Simulation summary

crystal & symmetry & case & theory & volume per atom [Å³/atom] \\
\hline
ordered CaBr$_{0.5}$Cl$_{1.5}$ & R$\bar{3}$m & - & r2SCAN+rVV10 & 28.7 \\
Y$_3$Ru$_3$Ge$_2$Si & P$\bar{6}$2m & - & DFT (r2SCAN) & 18.0 \\
Heusler Ni$_2$HfAl & - & - & B3LYP & 14.3 \\
ordered NiGa$_{0.5}$Al$_{0.5}$ & P4/mmm & - & DFT (r2SCAN) & 11.8 \\
Cd$_4$HgZnTe$_6$ & P3m1 & - & DFT-PBEsol & 33.2 \\
LaGaN$_2$ & P3$_1$21 & -3.6% strain applied along the [0001] axis & hybrid DFT (HSE06) & 14.8 \\
IrCuAl$_2$ & Cmme & at 3 GPa & HSE12s+SOC & 13.0 \\
Cs2PbZn2S4 & C2/m & +0.8% biaxial strain in the (001) plane & DFT (r2SCAN) & 28.2 \\